Crystal	Space group	Functional	Theoretical dE_g/d ln V [eV]	Bandgap shift per unit pressure [meV per GPa]	Theoretical change in the minimum direct gap per unit volumetric strain [eV]
CuAuI2	Cmme, orthorhombic	r2SCAN+rVV10	3.64	-187.5	0.52
Li3BiBrCl5	P1, triclinic	r²SCAN	1.08	-44.6	0.65